[DFT (r2SCAN)] Ce2EuS2F4 [I4/mmm]: mean Bader basin volume (Ce) = 18.5 Å³, mean Bader basin volume (Eu) = 16.8 Å³, mean Bader basin volume (S) = 25.8 Å³, mean Bader basin volume (F) = 13.4 Å³
[DFT (r2SCAN)] Fe3Cr3GeAs2 [P-62m]: mean Bader basin volume (Cr) = 11.8 Å³, mean Bader basin volume (Fe) = 12.3 Å³, mean Bader basin volume (Ge) = 16.6 Å³, mean Bader basin volume (As) = 19.6 Å³
[r²SCAN+rVV10] InBrCl2 [P-1]: mean Bader basin volume (In) = 14.0 Å³, mean Bader basin volume (Br) = 35.4 Å³, mean Bader basin volume (Cl) = 30.9 Å³
[DFT (r2SCAN)] Ru3CoSr2Si4 [P-4m2]: mean Bader basin volume (Sr) = 17.4 Å³, mean Bader basin volume (Co) = 15.1 Å³, mean Bader basin volume (Ru) = 20.7 Å³, mean Bader basin volume (Si) = 16.7 Å³
[r²SCAN+U] SrMnSbO6 [P312]: mean Bader basin volume (Sr) = 17.7 Å³, mean Bader basin volume (Mn) = 6.5 Å³, mean Bader basin volume (Sb) = 9.0 Å³, mean Bader basin volume (O) = 15.0 Å³
[r²SCAN+rVV10] BaSb2 [Pc]: mean Bader basin volume (Ba) = 29.6 Å³, mean Bader basin volume (Sb) = 40.3 Å³
[DFT (r2SCAN)] In2CuMg8 [Immm]: mean Bader basin volume (Mg) = 9.0 Å³, mean Bader basin volume (Cu) = 52.5 Å³, mean Bader basin volume (In) = 55.3 Å³
[DFT (r2SCAN)] InAg2La2 [Cmmm]: mean Bader basin volume (La) = 24.6 Å³, mean Bader basin volume (Ag) = 25.4 Å³, mean Bader basin volume (In) = 33.6 Å³
[DFT (r2SCAN)] AlPt4Y [Cmmm]: mean Bader basin volume (Y) = 14.7 Å³, mean Bader basin volume (Pt) = 21.2 Å³, mean Bader basin volume (Al) = 5.4 Å³
[r²SCAN+rVV10] C17H17N3OS [P-1]: mean Bader basin volume (C) = 10.0 Å³, mean Bader basin volume (H) = 6.4 Å³, mean Bader basin volume (O) = 17.3 Å³, mean Bader basin volume (N) = 11.8 Å³, mean Bader basin volume (S) = 26.7 Å³
[r²SCAN+U] FeErO3 orthoferrite: mean Bader basin volume (Er) = 12.2 Å³, mean Bader basin volume (Fe) = 7.3 Å³, mean Bader basin volume (O) = 11.9 Å³
[r²SCAN+rVV10] C6H8N10O11 [P-1]: mean Bader basin volume (C) = 6.9 Å³, mean Bader basin volume (H) = 2.6 Å³, mean Bader basin volume (O) = 14.5 Å³, mean Bader basin volume (N) = 11.7 Å³